Computed values

| compound | space group | system | method | remark | result |
|---|---|---|---|---|---|
| O4PtSn | I41md | - | r2SCAN+rVV10 | - | formation energy from the elements -1.3 eV/atom |
| ilmenite-type CuO3V | R-3 | - | r²SCAN | - | electron DOS mass m_de 7.9 mₑ; effective density of states for electrons at room temperature 5.5e+20 cm^-3; energy offset of the second conduction band from the first 0.06 eV; valence-band hole effective mass 4.4 mₑ; m*_DOS,h 14 mₑ; hole effective density of states (Nv) at room temperature 1.4e+21 cm^-3 |
| Zn2SiO5 | Imm2 | O 1s core level, reference: IrO2, in space group 136 | r²SCAN | - | binding energy with respect to the top of the valence band 530.72 eV; core-level shift (CLS) 0.72 eV; core-level shift excluding final-state screening -1.77 eV; screening contribution to the core-level shift 2.49 eV |
| In4S3Se | Pmn21 | - | HSE06 + SOC | - | intrinsic Seebeck coefficient at 900 K with DOS scattering -830 μV K⁻¹ |
| Al6Fe5 | Immm | - | r²SCAN | - | bulk modulus 129 GPa |
| Ga2In2SiTe4 | C2 | - | r2SCAN+rVV10 | - | net magnetic moment μ 0.0 μB/atom |
| BrPt | R-3m | - | HSE | - | calculated smallest valence-to-conduction band separation at the same k-point 1.33 eV; calculated E_g^SOC 1.10 eV; calculated smallest direct gap including spin–orbit coupling (SOC) 1.30 eV |
| AlNO8SiY4 | P21/c | - | r²SCAN | - | per-atom electron population of the occupied O(2p) states 5.0; centre of gravity of the occupied O 2p states with respect to the top of the valence band -2.57 eV; per-atom electron population of the occupied N(2p) states 4.5; centre of gravity of the occupied N 2p states with respect to the top of the valence band -1.50 eV |
| AlOSc3 | Cmcm | - | r²SCAN | - | electronic density of states at the Fermi level N(E_F) 0.63 per eV per atom |
| GaYZn | P63mc | at 4 GPa | r²SCAN | - | lowest optical phonon frequency at Γ (imaginary shown as negative) 120.5 cm^-1 |
| amorphous Al0.8Zr0.2O1.244N0.237 | - | - | r2SCAN+rVV10 | a learned potential made the glass | material density 3.689 g/cm3; modulus of elasticity in tension 153.961 GPa; average number of nearest neighbors per cation 4.774; mean bond length ⟨d⟩ 1.902 angstrom; formation energy -2.965 eV/atom |
| Na3VSi4O11·H2O | P-1 | - | r2SCAN+U | - | net magnetic moment μ 0.1 μB/atom |
| half-Heusler GePtTi | F-43m | - | r²SCAN | - | peak electromechanical coupling k² of the shear thickness mode 0.0 %; maximum e_31,f 0.00 C/m²; energy harvesting figure of merit in the optimum orientation 0 GPa |
| Cm(NO3)(OH)2 | P21 | - | r2SCAN+rVV10 | - | V/N 10 Å^3/atom |
| Al3Ta3Ti2 | Pmmm | - | r²SCAN | - | Im ε_inter at ħω = 3 eV 19; Im ε_inter at ħω = 5 eV 9.2 |
| interface between TiAl(101) and Sb2O3(100) | - | - | r2SCAN+rVV10 | this method failed its lab check | interfacial cleavage energy 0.81 J/m2; work of adhesion (capped at twice the metal surface energy) 0.81 J/m2; contact angle 127 deg |
| Ge7Re4 | P-4c2 | - | HSE | - | calculated smallest valence-to-conduction band separation at the same k-point 1.36 eV; calculated E_g^SOC 1.25 eV; calculated smallest direct gap including spin–orbit coupling (SOC) 1.25 eV |
| Co(0001) on MoB2(10−14) (rhombohedral MoB2 structure) | - | - | r2SCAN+rVV10 | this method failed its lab check | interfacial cleavage energy 3.93 J/m2; work of adhesion (capped at twice the metal surface energy) 3.93 J/m2; contact angle 57 deg |
| BaCo3(P2O7)2 | P21/c | at 300 K | r2SCAN+U | - | median MFP of heat-carrying phonons 34 nm; median heat-carrier speed 2.9 km/s; median lifetime of heat-carrying phonons 10 ps |
| Sr2V0.5Sn0.5O4 | I4/mmm | random solid solution | HSE | - | calculated band gap 2.8 eV |
| MnZn8 | I4/mmm | - | r²SCAN | - | electronic density of states at the Fermi level N(E_F) 0.29 per eV per atom |
| Ca2Co3O8 | P-1 | - | r2SCAN+U | - | net magnetic moment μ 0.1 μB/atom |
| Na2O9SrV3 | P21/c | - | HSE | - | maximum absolute local magnetic moment on V (atomic-sphere integration) 0.69 μ_B |
| BiCa2 | I4/mmm | - | r2SCAN + SOC | The undoped crystal's own electrons and holes change the coefficient by 10 μV/K or more up to 10¹⁹ per cm³ at 300 K, up to 10²⁰ at 600 K and up to 10²¹ at 900 K, and the second set's often at heavier doping and lower temperature too. Those values, of which some even have their sign reversed, hang on the gap, and on giving electrons and holes the same relaxation time. r2SCAN usually makes a gap too narrow. HSE06 gives these bands a gap of 0.44 eV | Seebeck coefficient S_a of the undoped material at room temperature -124 μV K⁻¹; Seebeck coefficient S_a of the undoped material at 600 K -121 μV K⁻¹; Seebeck coefficient S_a of the undoped material at 900 K -117 μV K⁻¹; intrinsic Seebeck coefficient along the c axis at room temperature 249 μV K⁻¹; intrinsic Seebeck coefficient along the c axis at 600 K 204 μV K⁻¹; intrinsic Seebeck coefficient along the c axis at 900 K 128 μV K⁻¹ |